Simulation summary

With SevenNet-0 (machine-learned potential), we obtain for Eu2Cu2SiGe [P-6m2] a unit cell volume of 128.6 Å³ and a number of formula units Z of 1. Calculations on SnTiVN4 [Cmc21] with PET-OMat-S (machine-learned potential) yield a volume of the conventional unit cell (Z = 4) of 294.2 Å³. With LDA, we obtain for D022-TiGa3 a unit cell volume (Z = 2) of 117.9 Å³. With PET-OMat-S (machine-learned potential), we obtain for SrGe2S3 [P-3m1] a volume of the unit cell of 136.9 Å³ and a number of formula units Z of 1.